With DFT (r2SCAN), we obtain for RhNaFr$_{2}$F$_{6}$ [Fm$\bar{3}$m] a mean Bader charge (Fr) of 0.94 e, a mean Bader charge (Na) of 0.92 e, a mean Bader charge (Rh) of 1.64 e and a mean Bader charge (F) of -0.74 e.
With r2SCAN with HSE06 band edges, we obtain for the point defect O$_{i}$ in La$_{2}$BaO$_{4}$ [Fd$\bar{3}$m] (in the growth that favours it most) a formation energy with Fermi level in mid gap of 0.77 eV.
With DFT (r2SCAN), we obtain for ZnZr$_{4}$Sb [P4/mcc] a quadrupole coupling size (Zn) of 7.77 MHz, a highest NQR line (Zn) of 2.33 MHz, a field gradient Vzz (Sb) of 26.9 ×10²¹ V/m², a field gradient's asymmetry (Sb) of 0.00, a quadrupole coupling size (Sb) of 354 MHz and a highest NQR line (Sb) of 106 MHz.
Calculations on MoPaSrO$_{6}$ [P$\bar{3}$1c] with DFT (r2SCAN) yield a volume of 15.5 Å³ per atom.